Task: estimate the r2SCAN result for the 119Sn Mössbauer spectrum of beryllium cadmium tin phosphide BeCdSn2P4 in I-4.
Answer: ⟨δ⟩ relative to CaSnO3 or SnO2 1.64 mm/s

Q: What does r2SCAN give for the 119Sn Mössbauer spectrum of titanium niobium tin boride TiNbSnB in P-6m2?
A: The ⟨δ⟩ relative to CaSnO3 or SnO2 is 2.03 mm/s.

Task: estimate the r2SCAN result for the 119Sn Mössbauer spectrum of intermetallic Ba6InSn2 in Immm.
Answer: ⟨δ⟩ relative to CaSnO3 or SnO2 2.02 mm/s

Task: estimate the r2SCAN result for the 119Sn Mössbauer spectrum of La3Ag2Sn4 in C2/m.
Answer: ⟨δ⟩ relative to CaSnO3 or SnO2 1.91 mm/s